Calculated properties

Crystal; Space group; System; Method; Remark; Result
ordered Hg0.25Zn0.75S; #8; under an applied pressure of 2 GPa; DFT-HSE06; -; lowest optical-branch frequency at the BZ center (negative for an imaginary mode) 34.32 cm-1
Sr2Li2SSeF2; #99; -; DFT-r2SCAN; -; "lowest optical-branch frequency at the BZ center (negative for an imaginary mode) 88.87 cm-1; orientationally averaged electronic relative permittivity ε_r,∞ 3.647; orientationally averaged refractive index in the long-wavelength limit 1.910; birefringence (n_e − n_o) -0.097"
Tl2MnF4; #139; -; SevenNet-0 (machine-learned potential); -; lowest optical-branch frequency at the BZ center (negative for an imaginary mode) 24.35 cm-1
AuSn2; #166; -; DFT-PBEsol; -; lowest optical-branch frequency at the BZ center (negative for an imaginary mode) 98.98 cm-1
ordered InSb0.75P0.25; #8; uniaxial strain ε = -1% along [001]; DFT-r2SCAN; -; lowest optical-branch frequency at the BZ center (negative for an imaginary mode) 30.85 cm-1
LiTiCu4; #216; -; DFT-PBEsol; -; lowest optical-branch frequency at the BZ center (negative for an imaginary mode) 88.77 cm-1
Ti3Cu2; #139; -; DFT-PBEsol; -; lowest optical-branch frequency at the BZ center (negative for an imaginary mode) 152.9 cm-1
GaAlB3N5; #160; -; DFT-PBEsol; -; lowest optical-branch frequency at the BZ center (negative for an imaginary mode) 124.4 cm-1
CdHg4Zn3Te8; #156; -; Stillinger-Weber (force field); -; lowest optical-branch frequency at the BZ center (negative for an imaginary mode) 15.48 cm-1
CaCuRuGe2; #119; -; MACE-MPA-0 (machine-learned potential); -; lowest optical-branch frequency at the BZ center (negative for an imaginary mode) 91.84 cm-1
ordered W0.25Mo0.75Se2; #187; ε = +1.5% along [11-20], all other strain components zero; rVV10; -; lowest optical-branch frequency at the BZ center (negative for an imaginary mode) 14.74 cm-1
TiZr2S3Se3; #156; lattice fixed to that of HfZr2S3Se3; r2SCAN+D3(BJ); -; lowest optical-branch frequency at the BZ center (negative for an imaginary mode) 20.42 cm-1
Li2RaGeSe4; #121; -; DFT-r2SCAN; -; "lowest optical-branch frequency at the BZ center (negative for an imaginary mode) 55.81 cm-1; orientationally averaged electronic relative permittivity ε_r,∞ 5.041; orientationally averaged refractive index in the long-wavelength limit 2.245"
LaHfPt2Ge2; #164; -; DFT-HSE06; -; lowest optical-branch frequency at the BZ center (negative for an imaginary mode) -68.76 cm-1
HfAuCd2; #216; -; vdW-DF3-opt2; -; lowest optical-branch frequency at the BZ center (negative for an imaginary mode) 89.46 cm-1
BaAg2TiF8; #10; -0.75% (100) biaxial strain; DFT-r2SCAN; -; "lowest optical-branch frequency at the BZ center (negative for an imaginary mode) 42.59 cm-1; orientationally averaged electronic relative permittivity ε_r,∞ 2.776; orientationally averaged refractive index in the long-wavelength limit 1.666"
W2MoSiC4; P3m1; -; DFT-r2SCAN; -; lowest optical-branch frequency at the BZ center (negative for an imaginary mode) 51.38 cm-1
Na2AcLuS4; #10; lattice fixed to that of Na2AcLuSe4; MACE-MPA-0+D3(BJ) (machine-learned potential); -; lowest optical-branch frequency at the BZ center (negative for an imaginary mode) 53.91 cm-1
Pd3Bi; #59; -; PET-MAD-S 1.6 (machine-learned potential); -; lowest optical-branch frequency at the BZ center (negative for an imaginary mode) 58.92 cm-1
AgCuHgSnS4; I-4; -; DFT-PBEsol; -; "lowest optical-branch frequency at the BZ center (negative for an imaginary mode) 33.85 cm-1; Tr(κ_L)/3 at 300 K 1.431 W/m·K; lattice thermal conductivity perpendicular to the c axis at 300 K 1.557 W/m·K; isotopically pure lattice thermal conductivity κ_pure at 300 K, averaged over x, y and z 1.436 W/m·K"
NbW2Mo9; #71; -; DFT-r2SCAN; -; lowest optical-branch frequency at the BZ center (negative for an imaginary mode) 139.4 cm-1
FePd8Cu2; C2/m; -; EAM (force field); -; lowest optical-branch frequency at the BZ center (negative for an imaginary mode) 87.52 cm-1
Nb2VRh; #123; -; DFT-PBEsol; -; "lowest optical-branch frequency at the BZ center (negative for an imaginary mode) 124.9 cm-1; phonon contribution to the basal-plane electrical resistivity at 300 K 39.10 uOhm cm; phonon-limited resistivity along the c axis at 300 K 63.99 uOhm cm; λ 0.731; electronic MFP λ_e (T = 300 K) 3.096 nm"
CuV2O4; #227; -; DFT-PBEsol; not the ground state; lowest optical-branch frequency at the BZ center (negative for an imaginary mode) -97.62 cm-1
Cd4Hg2S3TeSe2; #8; -; DFT-r2SCAN; -; lowest optical-branch frequency at the BZ center (negative for an imaginary mode) 21.93 cm-1
CdHgZn3Se5; #160; -; DFT-PBEsol; -; "lowest optical-branch frequency at the BZ center (negative for an imaginary mode) 21.88 cm-1; lattice thermal conductivity perpendicular to the c axis at 300 K 2.717 W/m·K"
Hf6CO2; #162; -; DFT-PBEsol; -; "lowest optical-branch frequency at the BZ center (negative for an imaginary mode) 88.79 cm-1; phonon contribution to the basal-plane electrical resistivity at 300 K 113.9 uOhm cm; phonon-limited resistivity along the c axis at 300 K 119.7 uOhm cm; λ 0.764; electronic MFP λ_e (T = 300 K) 1.867 nm"
Zn5S2SeTe2; #160; ε = +1.5% along [1-100], all other strain components zero; DFT-r2SCAN; -; lowest optical-branch frequency at the BZ center (negative for an imaginary mode) 35.07 cm-1
Ti4Al3; #191; shear strain of +4.5% between the [1-100] and [0001] directions; DFT-HSE06; -; lowest optical-branch frequency at the BZ center (negative for an imaginary mode) 149.0 cm-1
YLuBi2; #123; lattice fixed to that of YUBi2; DFT-r2SCAN; -; lowest optical-branch frequency at the BZ center (negative for an imaginary mode) 45.10 cm-1
Ag2CuIn; P4/mmm; -; PET-OMat-S (machine-learned potential); -; lowest optical-branch frequency at the BZ center (negative for an imaginary mode) 67.29 cm-1
Sn2PbSi; #156; under an applied pressure of 1.5 GPa; DFT-r2SCAN; -; lowest optical-branch frequency at the BZ center (negative for an imaginary mode) 21.44 cm-1